{"formula": "Fe₃AlH", "sg": "Pm3̄m", "xc": "phonons alone in PBEsol, with the spins held in order, at 300 K", "phonon contribution to the electrical resistivity at 300 K [uOhm cm]": 30.23}
{"formula": "Al₂SbAs", "sg": "I4̄2d", "xc": "r²SCAN", "Frohlich mass (hole) [mₑ]": 0.57, "electron Fröhlich mass [mₑ]": 0.38}
{"formula": "ScTaFe₂", "sg": "Fm3̄m", "xc": "r²SCAN", "reflection dip wavelength λ_dip [nm]": 570, "reflectance at the dip [%]": 51}
{"formula": "BaPd₃Ag₉", "sg": "C2/m", "xc": "r²SCAN", "absorptive part of the interband relative permittivity at 0.5 eV": 55, "absorptive part of the interband relative permittivity at 0.75 eV": 41, "absorptive part of the interband relative permittivity at 1 eV": 39, "absorptive part of the interband relative permittivity at 1.25 eV": 21, "absorptive part of the interband relative permittivity at 1.5 eV": 15, "absorptive part of the interband relative permittivity at 2 eV": 10}